Computed values

GaAlN2 (space group P3m1); derived from r2SCAN and from AFQMC on cohesion (with the RPA's size correction); cohesive energy density (CED) by auxiliary-field QMC: 0.4778 eV/Å³